DFT results

compound; space group; case; functional; remark; result
zircon-type ZrSiO4; -; interstitial carbon (C(i)) diffusion, charge state -2; r2SCAN; this method missed its lab check; migration barrier (along [1 0 0]) 1.57 eV
tetragonal PbSe2; No. 140; at 1.5 gigapascals; SOGGA; -; volume 25.1 Å³/atom
orthorhombic FrZnI3; No. 36; (110)-oriented surface, 14.5 Å thick layer; HSE06; -; surface electron affinity 2.03 eV
monoclinic Na5SiP3; No. 14; -; r2SCAN; -; "gap slope with pressure 24.8 meV/GPa; theoretical gap slope with log volume -0.82 eV; theoretical least direct gap slope with log volume -0.85 eV; hydrostatic bulk modulus 33.0 GPa"
LiH; Fm-3m; self-trapped hole; r2SCAN; no self-trapped carrier was found; trapping energy 0.00 eV
Mg2Cd3S3Te2; R3m; -; PBEsol; -; volume 27.6 Å³/atom
monoclinic RbTlCoI4; No. 11; -; r²SCAN+U+rVV10; -; energy of formation -0.82 eV/atom
monoclinic La8CoRh2Pt; No. 10; -; r2SCAN; -; energy of formation -0.49 eV/atom
tetragonal LaCoRh2B; No. 123; -; r2SCAN; -; "field gradient Vzz (B) -0.07 ×10²¹ V/m²; field gradient's asymmetry (B) 0.00; quadrupole coupling size (B) 0.064 MHz; highest NQR line (B) 0.032 MHz"
PdAu4Ag4; I4/mmm; Pt substituting for Ag, 1 in 12; r²SCAN+SOC; -; density of states within about 0.4 eV of the Fermi level 0.291 states/eV per atom
monoclinic Ba2Hf3O8; No. 12; electrons; HSE06 with spin–orbit coupling; -; "Seebeck coefficient at 600 K (doping 1e+18 per cm³) -607 μV/K; Seebeck coefficient at 600 K (doping 1e+19 per cm³) -411 μV/K; Seebeck coefficient at 600 K (doping 1e+20 per cm³) -233 μV/K; Seebeck coefficient at 600 K (doping 1e+21 per cm³) -104 μV/K"
monoclinic MnPd2F8; No. 15; -; r²SCAN+U; -; distance to the next valence band of its spin 0.01 eV